DFT results

GGA-PBEsol run on BeMg₂ZnTe₄ (#111) finished: unit cell volume = 231.5 Å³, number of atoms in the cell = 8
r²SCAN run on GaBP₂ (#122) finished: cell volume V (16 atoms) = 247.4 Å³
LDA run on VW (Cmme) finished: volume of the conventional unit cell (8 atoms) = 112.1 Å³
HSE06 run on Ni₂AlSi (#225) finished: cell volume V = 178.6 Å³, number of atoms in the cell = 16
HSE06+D3 run on InGaS3 (R3m) finished: unit cell volume (hexagonal axes, 15 atoms) = 310.3 Å³
r2SCAN+rVV10 run on Ni₂BiPTe₂ (#6) finished: volume of the unit cell (Z = 1) = 129.2 Å³
HSE06 run on Y₆CN₂O₃ (#12) finished: cell volume = 345.8 Å³, number of atoms in the cell = 24
GGA-PBEsol run on Rb₂BaMgSb₂ (#115) finished: cell volume V = 244.8 Å³, number of formula units Z = 1
GGA-PBEsol run on Sc2TeSeH2 (P-6m2) finished: unit cell volume = 87.88 Å³, number of formula units Z = 1
GGA-PBEsol run on La5Ag4Zn (P4/mmm) finished: conventional cell volume = 261.2 Å³, number of atoms in the cell = 10, volume per atom = 26.12 Å³
AM05 run on RbZn₂BO₃H₂ (#155) finished: unit-cell volume (hexagonal axes) = 400.3 Å³, number of atoms in the cell = 27
GGA-PBEsol run on Hg2Zn2SeTe3 (P3m1) finished: conventional cell volume (8 atoms) = 238.9 Å³
GGA-PBEsol run on FeSi-type ruthenium monosilicide (#198) finished: unit cell volume (Z = 4) = 103.0 Å³, volume per atom = 12.88 Å³
HSEsol run on defect chalcopyrite CdIn2Te4 (I-4) finished: unit-cell volume (14 atoms) = 484.7 Å³
rSCAN run on CSi5 (P3m1) finished: unit cell volume = 100.5 Å³, number of formula units Z = 1
rVV10 run on AlB₂N₂P (#156) finished: volume of the conventional unit cell (Z = 2) = 128.0 Å³, volume per atom = 10.66 Å³
WC run on NiCu₄ (#87) finished: cell volume (10 atoms) = 110.6 Å³, volume per atom = 11.06 Å³
r²SCAN run on AlB₂N₂Sb (#156) finished: volume of the unit cell (Z = 1) = 68.45 Å³
AM05 run on SbTe (#225) finished: unit cell volume (8 atoms) = 247.2 Å³
r2SCAN+rVV10 run on Cr₂SnBi₄ (#11) finished: unit-cell volume = 1982 Å³, number of atoms in the cell = 70
r²SCAN run on MnF₄ (manganese(IV) fluoride) (#139) finished: unit cell volume (10 atoms) = 115.2 Å³
r²SCAN run on RbB₄CN₃ (#63) finished: cell volume = 515.5 Å³, number of atoms in the cell = 36
SevenNet-0 (machine-learned potential) run on FeCoNi₆ (#63) finished: conventional cell volume = 350.5 Å³, number of atoms in the cell = 32
r²SCAN run on NaFe4P12 (Im-3) finished: unit cell volume (Z = 2) = 473.3 Å³, volume per atom = 13.92 Å³